First-principles data

a Ta3GaC2(10-10) slab (P6_3/mmc, no. 194) (top layer 0.5 Ga (out of TaGa), then Ta (out of TaC), C (out of TaC), TaGa0.5 (out of TaGa) and TaC) was studied in DFT (r2SCAN), where its average surface stress (fxx + fyy)/2 (positive in tension) equals 1.8 N/m.

Within DFT (r2SCAN), a Tm2Au2In(110) slab (P4/mbm, no. 127) (top layer half a layer of In, then Tm) is found to have an average surface stress (fxx + fyy)/2 (positive in tension) of 0.6 N/m.

Within DFT (r2SCAN), a CaAu(110) slab (Cmcm, no. 63) (top layer Au, then Ca) is found to have an average surface stress (fxx + fyy)/2 (positive in tension) of 0.5 N/m.

a TiAuIn(100) slab (F-43m, no. 216) (top layer half a layer of Au, then TiIn) was studied in DFT (r2SCAN), where its average surface stress (fxx + fyy)/2 (positive in tension) equals 1.5 N/m.

Within DFT (r2SCAN), a La5AgZn4(001) slab (P4/mmm, no. 123) (top layer half a layer of Ag, then La) is found to have an average surface stress (fxx + fyy)/2 (positive in tension) of 0.7 N/m.

Within DFT (r2SCAN), a BaZnPF(102) slab (P4/nmm, no. 129) (top layer ZnF, then Ba) is found to have an average surface stress (fxx + fyy)/2 (positive in tension) of 1.0 N/m.

a Sn2GeF8(20-1) slab (C2/m, no. 12) (top layer F, then F and 2 F) was studied in r2SCAN+rVV10, where its average surface stress (fxx + fyy)/2 (positive in tension) equals 0.3 N/m.

Within DFT (r2SCAN), a Ta3B4(001) slab (Immm, no. 71) (top layer Ta, then B) is found to have an average surface stress (fxx + fyy)/2 (positive in tension) of 5.5 N/m.